Simulation summary

Crystal & Space group & Theory & Remark & Calculated band gap [eV] \\
\hline
HgSb$_2$SeSCl$_2$ & Cm & HSE06 & doubtful: two programs disagree under PBEsol & 1.74 \\
Zr$_2$O & Pnnm & HSE06 & - & 0.00 \\
AgBi$_2$TaTe$_2$O$_{10}$ & P$\bar{1}$ & HSE06 & - & 3.73 \\
Ga$_2$BiP & I$\bar{4}$2d & HSE06 & - & 0.44 \\